First-principles data

Calculations on TlV<sub>5</sub>Se<sub>8</sub> (Cm, No. 8) with DFT-r2SCAN yield a lowest frequency by r2SCAN among the optical phonons at the zone's centre and the waves that double the cell of 16 cm⁻¹.